First-principles data

HgGaSbTe [R3m] by PBEsol+D3(BJ) → unit cell volume (hexagonal axes) 361.1 Å³, number of atoms in the cell 12
UNi2P2 [P4/nmm] by DFT (LDA) → unit cell volume 135.0 Å³, number of formula units Z 2, volume per atom 13.50 Å³
Ca5Ga3 [I4/mcm] by DFT-r2SCAN → unit cell volume (32 atoms) 929.6 Å³
CoPd8 [I4/mmm] by DFT-r2SCAN → unit cell volume (Z = 2) 263.5 Å³
rocksaline MgWN2 by DFT-r2SCAN → unit cell volume 77.28 Å³, number of formula units Z 2
wurtsalt ZnZrN2 [P3m1] by DFT-PBEsol → unit cell volume 48.25 Å³, number of formula units Z 1
Hf3Nb2N5 [C2/m] by DFT-r2SCAN → unit cell volume (20 atoms) 225.1 Å³
In4AlN5 [Imm2] by MS-PBEl → unit cell volume 294.1 Å³, number of formula units Z 2